Calculated properties

[r²SCAN] tetragonal B1 Ni1 Ru2 Y1 (P4/mmm, No. 123): site moments (Ni) = 0.15 μB, site moments (Ru) = 0.18 μB
[r²SCAN with HSE06 band edges] tetragonal O25 Ta9 V1 (I-4, No. 82), vacant vanadium site (Va_V) (remark: further charges may be stable): zero phonon line (hole capture at charge -1) = 2.10 eV, classical barrier to nonradiative capture (hole capture at charge -1) = 0.07 eV